{"formula": "CaAs (calcium arsenide)", "sg": "P-62m", "case": "(11-20) slab, terminated by 2 Ca, with Ca and 6 As beneath", "xc": "r²SCAN+rVV10", "work function φ [eV]": 2.1}
{"formula": "intermetallic Pr2NiSn6", "sg": "Cmmm", "case": "(131) slab, NM calculation", "xc": "r2SCAN", "work function φ [eV]": 3.9}
{"formula": "ErZrSb", "sg": "I4/mmm", "case": "(101) surface, ending in Er over Zr", "xc": "r2SCAN", "work function φ [eV]": 3.4}
{"formula": "intermetallic Zr2Zn3", "sg": "Fdd2", "case": "(100) slab, d_slab = 9.3 Å", "xc": "r2SCAN", "work function φ [eV]": 3.8}
{"formula": "intermetallic MnCo8", "sg": "I4/mmm", "case": "(001) slab, d_slab = 3.5 Å", "xc": "r2SCAN", "work function φ [eV]": 4.3}
{"formula": "Pd7BiTe2", "sg": "I4/mmm", "case": "(100) surface, 8.7 Å film", "xc": "PBEsol", "work function φ [eV]": 4.5}
{"formula": "Ti2TaMn3", "sg": "P4/mmm", "case": "(110) surface, 8.4 Å film", "xc": "N12", "work function φ [eV]": 4.3}
{"formula": "GdH2", "sg": "Fm-3m", "case": "(100) surface, ending in Gd over 2 H", "xc": "r2SCAN", "work function φ [eV]": 3.8}
{"formula": "La6Ir2O (lanthanum iridium oxide)", "sg": "P21/c", "case": "(001) slab, terminated by 2 La, with LaIr beneath", "xc": "r2SCAN", "work function φ [eV]": 2.5}
{"formula": "NbNiB2 (niobium nickel boride)", "sg": "Pnma", "case": "(001) slab, B-terminated, with Nb beneath", "xc": "r2SCAN", "work function φ [eV]": 4.7}
{"formula": "ZrNbSi (zirconium niobium silicide)", "sg": "Pnma", "case": "(010) slab, d_slab = 7.2 Å", "xc": "MS-PBEl", "work function φ [eV]": 3.4}
{"formula": "Hf4TaN5 (hafnium tantalum nitride)", "sg": "I4/m", "case": "(100) slab", "xc": "r2SCAN", "work function φ [eV]": 2.7}
{"formula": "ZrCuSb2 (zirconium copper antimonide)", "sg": "Pmmn", "case": "(001) slab", "xc": "r2SCAN", "work function φ [eV]": 5.0}
{"formula": "Sc4PdIn3", "sg": "P4/mmm", "case": "(110) surface, 11.6 Å film", "xc": "PBEsol", "work function φ [eV]": 3.8}
{"formula": "SrIr2Ge2 (strontium iridium germanide)", "sg": "I4/mmm", "case": "(101) slab, Ge-terminated, with Ir beneath", "xc": "r2SCAN", "work function φ [eV]": 4.3}
{"formula": "filled skutterudite LaRu4Sb12", "case": "(100) slab, LaSb4-terminated, with 4 Sb beneath", "xc": "r2SCAN", "work function φ [eV]": 4.4}
{"formula": "intermetallic Ti2VGa", "sg": "Cmcm", "case": "(001) slab", "xc": "PBEsol", "work function φ [eV]": 4.4}
{"formula": "intermetallic Sr4ZnIn3", "sg": "P4/mmm", "case": "(001) slab, Zn-terminated, with Sr beneath", "xc": "r2SCAN", "work function φ [eV]": 3.9}
{"formula": "intermetallic La2RhSn4", "sg": "Amm2", "case": "(010) slab, d_slab = 11.5 Å", "xc": "optB88-vdW", "remark": "doubtful: the cell's symmetry or starting geometry may have kept it from a lower structure", "work function φ [eV]": 3.8}
{"formula": "Zr3GaN (zirconium gallium nitride)", "sg": "Cmcm", "case": "(011) slab", "xc": "r2SCAN", "work function φ [eV]": 3.6}
{"formula": "Pd5InSe (palladium indium selenide)", "sg": "P4/mmm", "case": "(001) slab", "xc": "r²SCAN+rVV10", "work function φ [eV]": 5.4}
{"formula": "intermetallic Co2Pt", "sg": "Pnma", "case": "(100) slab, d_slab = 7.7 Å", "xc": "LDA", "work function φ [eV]": 4.8}
{"formula": "SrCo2Sb2 (strontium cobalt antimonide)", "sg": "I4/mmm", "case": "(100) slab, d_slab = 8.6 Å", "xc": "r2SCAN", "work function φ [eV]": 4.1}
{"formula": "intermetallic Mo5Pt4", "sg": "I4/mmm", "case": "(110) slab, d_slab = 5.9 Å", "xc": "optPBE-vdW", "work function φ [eV]": 4.7}